Ti₂RuZn (space group No. 123); r²SCAN; plasma frequency 3.33 eV; rms Fermi velocity 4.43 ×10⁵ m/s; resistivity times mean free path 21.7 ×10⁻¹⁶ Ω m²; lowest plasma frequency 3.07 eV; highest plasma frequency 3.81 eV; resistivity times mean free path along best axis 19.2 ×10⁻¹⁶ Ω m²
orthorhombic Ruddlesden–Popper La₄Ni₃O₁₀ (space group No. 64); r2SCAN+U; plasma frequency 2.07 eV; rms Fermi velocity 4.08 ×10⁵ m/s; resistivity times mean free path 59.1 ×10⁻¹⁶ Ω m²; lowest plasma frequency 0.18 eV; highest plasma frequency 2.76 eV; resistivity times mean free path along best axis 35.3 ×10⁻¹⁶ Ω m²
La₈AuAl₂ (space group No. 12); r²SCAN; plasma frequency 2.15 eV; rms Fermi velocity 2.58 ×10⁵ m/s; resistivity times mean free path 29.1 ×10⁻¹⁶ Ω m²; lowest plasma frequency 1.89 eV; highest plasma frequency 2.35 eV; resistivity times mean free path along best axis 25.3 ×10⁻¹⁶ Ω m²
SrPd₂SiAs (space group No. 107); r²SCAN; plasma frequency 4.59 eV; rms Fermi velocity 6.11 ×10⁵ m/s; resistivity times mean free path 14.5 ×10⁻¹⁶ Ω m²; lowest plasma frequency 3.98 eV; highest plasma frequency 5.60 eV; resistivity times mean free path along best axis 10.4 ×10⁻¹⁶ Ω m²
VMn2Ir (space group Fm-3m); r²SCAN; plasma frequency 3.00 eV; rms Fermi velocity 2.87 ×10⁵ m/s; resistivity times mean free path 17.7 ×10⁻¹⁶ Ω m²; spin polarisation of current 10 %
Ba₅Ga₂Sb (space group No. 140); r²SCAN; plasma frequency 1.77 eV; rms Fermi velocity 3.34 ×10⁵ m/s; resistivity times mean free path 56.0 ×10⁻¹⁶ Ω m²; lowest plasma frequency 1.01 eV; highest plasma frequency 2.04 eV; resistivity times mean free path along best axis 42.6 ×10⁻¹⁶ Ω m²
Sc₃Ni₂Si₄ (space group No. 12); r²SCAN; plasma frequency 2.98 eV; rms Fermi velocity 3.73 ×10⁵ m/s; resistivity times mean free path 21.8 ×10⁻¹⁶ Ω m²; lowest plasma frequency 2.08 eV; highest plasma frequency 3.40 eV; resistivity times mean free path along best axis 16.9 ×10⁻¹⁶ Ω m²
Y₃Pd₄Al₂ (space group No. 12); r²SCAN; plasma frequency 3.87 eV; rms Fermi velocity 4.71 ×10⁵ m/s; resistivity times mean free path 16.5 ×10⁻¹⁶ Ω m²; lowest plasma frequency 2.76 eV; highest plasma frequency 4.93 eV; resistivity times mean free path along best axis 11.3 ×10⁻¹⁶ Ω m²
Y₄AuGe₈ (space group No. 25); r²SCAN; plasma frequency 4.02 eV; rms Fermi velocity 7.02 ×10⁵ m/s; resistivity times mean free path 23.7 ×10⁻¹⁶ Ω m²; lowest plasma frequency 1.30 eV; highest plasma frequency 5.13 eV; resistivity times mean free path along best axis 14.6 ×10⁻¹⁶ Ω m²
HfIn (space group No. 123); r²SCAN; plasma frequency 5.46 eV; rms Fermi velocity 6.78 ×10⁵ m/s; resistivity times mean free path 11.5 ×10⁻¹⁶ Ω m²; lowest plasma frequency 4.51 eV; highest plasma frequency 5.87 eV; resistivity times mean free path along best axis 10.2 ×10⁻¹⁶ Ω m²
SrAuSn4 (space group Cmcm); r²SCAN; plasma frequency 5.15 eV; rms Fermi velocity 8.39 ×10⁵ m/s; resistivity times mean free path 16.6 ×10⁻¹⁶ Ω m²; lowest plasma frequency 2.29 eV; highest plasma frequency 6.51 eV; resistivity times mean free path along best axis 10.9 ×10⁻¹⁶ Ω m²
Y2SnGe2 (space group Cmmm); r²SCAN; plasma frequency 4.41 eV; rms Fermi velocity 6.25 ×10⁵ m/s; resistivity times mean free path 17.2 ×10⁻¹⁶ Ω m²; lowest plasma frequency 3.81 eV; highest plasma frequency 4.71 eV; resistivity times mean free path along best axis 15.1 ×10⁻¹⁶ Ω m²